- NASICON-type FeTi4(PO4)6: r²SCAN+U (remark: the magnetic order is undecided) net magnetisation 4.00 μB per formula unit
- monoclinic MnCr2VO8 (C2/m, no. 12): PBE+U (remark: another spin order may be lower) net magnetisation 8.00 μB per formula unit
- tetragonal Cs2CuFeBr6 (I4/mmm, no. 139): r²SCANh net magnetisation 0.00 μB per formula unit
- tetragonal Ni5PtAl2 (I4/mmm, no. 139): PBEsol (remark: another spin order may be lower) net magnetisation 1.38 μB per formula unit
- tetragonal TmRu2Ge2 (I4/mmm, no. 139): r2SCAN (remark: 4f moments left out) net magnetisation 0.00 μB per formula unit
- YPt2Al (Pnma): PBE net magnetisation 0.00 μB per formula unit
- triclinic NaMnPO5 (P-1, no. 2): r2SCAN net magnetisation 0.00 μB per formula unit
- hexagonal YCr3Ga2 (P6/mmm, no. 191): PBE (remark: another spin order may be lower) net magnetisation 3.47 μB per formula unit
- tetragonal dihafnium silicide (I4/mcm, no. 140): r²SCAN+rVV10 net magnetisation 0.00 μB per formula unit
- orthorhombic CoPd5Si3 (Amm2, no. 38): r2SCAN net magnetisation 1.09 μB per formula unit
- AgAl3AsPS2 (Pmc21): r2SCAN net magnetisation 0.00 μB per formula unit
- monoclinic Tl3FeS4 (C2, no. 5): r2SCAN (remark: the magnetic order is undecided) net magnetisation 0.00 μB per formula unit